DFT results

r2SCAN predicts that CaScF5 (space group Immm, No. 71) has an electron mass (along a) of 1.3 m_e and an electron mass (along b) of 50 m_e.

r2SCAN+U gives Sr(VO)2(PO4)2 (space group Fdd2, No. 43) an electron mass (along a) of 1.3 m_e and an electron mass (along c) of 3.4 m_e.

r2SCAN+rVV10 predicts that RbICl2 (space group R-3m) has an electron mass (in the ab plane) of 2.5 m_e and an electron mass (along c) of 0.57 m_e.

r2SCAN+rVV10 predicts that Sr2LaInTe4 (space group P2/m, No. 10) has an electron mass (along b) of 0.32 m_e, an electron mass (along [101]) of 0.34 m_e and an electron mass (at 2° from [10−1]) of 4.0 m_e.

r2SCAN+rVV10 predicts that NaCa2PuTe4 (space group P2/m, No. 10) has an electron mass (at 2° from [101]) of 4.6 m_e and an electron mass (along b) of 16 m_e.

r2SCAN+rVV10 predicts that C12H10Cl2N2S2 (space group Cc, No. 9) has an electron mass (along b) of 11 m_e, an electron mass (at 30° from [101]) of 12 m_e and an electron mass (at 6° from [10−1]) of 20 m_e.

r2SCAN+rVV10 gives C9H6O7Sr (space group P-1, No. 2) an electron mass (at 7° from the normal to the bc plane) of 5.8 m_e and an electron mass (at 2° from b) of 13 m_e.

r2SCAN gives ordered Hf0.875Ti0.125O2 (space group P-1, No. 2) an electron mass (at 25° from b) of 41 m_e.

r2SCAN gives LaSe2F (space group P-1) an electron mass (at 2° from b) of 0.20 m_e, an electron mass (at 15° from the normal to the ab plane) of 2.0 m_e and an electron mass (at 24° from the normal to the bc plane) of 7.4 m_e.

r2SCAN+U+rVV10 gives Tl2VHCl6 (space group P2_1/c, No. 14) an electron mass (along [101]) of 2.3 m_e, an electron mass (along b) of 42 m_e and an electron mass (at 19° from [10−1]) of 50 m_e.

r2SCAN predicts that AgScF4 (space group Cmmm, No. 65) has an electron mass (along a) of 0.63 m_e, an electron mass (along c) of 0.66 m_e and an electron mass (along b) of 0.75 m_e.

r2SCAN gives Ba2Fe2P2N (space group C2/m) an electron mass (normal to the ab plane) of 0.77 m_e, an electron mass (along b) of 1.6 m_e and an electron mass (along a) of 2.1 m_e.

r2SCAN predicts that BiScO4 (space group Cmmm, No. 65) has an electron mass (along a) of 0.22 m_e, an electron mass (along c) of 0.31 m_e and an electron mass (along b) of 0.32 m_e.

r2SCAN+U predicts that CaBi2FeO6 (space group R3, No. 146) has an electron mass (in the ab plane) of 8.7 m_e and an electron mass (along c) of 24 m_e.

r2SCAN predicts that ScAsO3 (space group C2/c, No. 15) has an electron mass (at 6° from [10−1]) of 1.1 m_e, an electron mass (along b) of 1.6 m_e and an electron mass (at 5° from [101]) of 2.1 m_e.

r2SCAN+U predicts that GaVF4 (space group C2/c, No. 15) has an electron mass (at 10° from a) of 11 m_e, an electron mass (along b) of 28 m_e and an electron mass (at 10° from the normal to the ab plane) of 32 m_e.